WTeCl4 (space group P-1) / r²SCAN+D3(BJ)-ATM / formation energy -0.87 eV/atom